First-principles data

DFT (PBE) predicts that CaIn2Bi2 (space group P6_3/mmc) (species: N2) has an exothermicity of the N2 uptake reaction of 0.43 eV per molecule and a N2 uptake by weight in the first reaction step of 0.7 %.

r2SCAN meta-GGA gives MgAu2 (space group Cmmm) an exothermicity of the N2 uptake reaction of 1.57 eV per molecule and a N2 uptake by weight in the first reaction step of 0.7 %.

r2SCAN meta-GGA predicts that La3B2N3 (space group P2/m) (species: N2) has an exothermicity of the N2 uptake reaction of 5.86 eV per molecule and a N2 uptake by weight in the first reaction step of 1.2 %.

r2SCAN+rVV10 gives NdAgSb2 (space group P4/nmm) an exothermicity of the N2 uptake reaction of 0.30 eV per molecule.